Within HSE06 + SOC, AsGa4P3 in P-43m, cubic is found to have an intrinsic conductivity normalised by the relaxation time τ at 900 K of 4e-05 ×10¹⁸ per Ω m s.